DFT results

When Hf3In2Ga3 (P-6m2) is calculated with PW91, the cell volume (8 atoms) is 165.9 Å³ and the volume per atom is 20.74 Å³. We ran HSE06 on Al₂AgCuCo₄ (Cmmm, #65) and found that its conventional cell volume (16 atoms) is 214.8 Å³. We ran r2SCAN on Zr₂CO (P6₃/mmc, #194) and found that its cell volume is 102.6 Å³ and its number of atoms in the cell is 8. We ran PET-OMAD-S (machine-learned potential) on Sn₄AuSb (C2/c, #15) and found that its cell volume V is 617.8 Å³ and its number of formula units Z is 4. When half-Heusler CdLiN (F-43m, #216) is calculated with PET-OMAD-S (machine-learned potential), the cell volume V is 149.4 Å³ and the number of atoms in the cell is 12. We ran r2SCAN on Ba2(HF2)(PF6)F2 (P-1) and found that its unit cell volume (14 atoms) is 203.1 Å³. We ran r2SCAN+U+rVV10 on CoRh2F12 (R-3) and found that its cell volume V (hexagonal axes) is 549.9 Å³ and its number of formula units Z is 3. When InMg₂PN₄ (Pmn2₁, #31) is calculated with r2SCAN, the cell volume V (16 atoms) is 190.6 Å³ and the volume per atom is 11.91 Å³. When VIr5 (Cmmm) is calculated with PBEsol, the unit cell volume (Z = 2) is 165.4 Å³. We ran PBE on FePtB2 (Amm2) and found that its cell volume is 75.82 Å³, its number of atoms in the cell is 8 and its volume per atom is 9.477 Å³. We ran r2SCAN+SOC on ordered Mg₀.₅Zn₀.₅LaIn (C2/m, #12) and found that its volume of the conventional unit cell is 331.8 Å³ and its number of atoms in the cell is 12. When UGa₂NaBr₈ (P2/m, #10) is calculated with r2SCAN+rVV10, the cell volume V is 388.8 Å³ and the number of atoms in the cell is 12.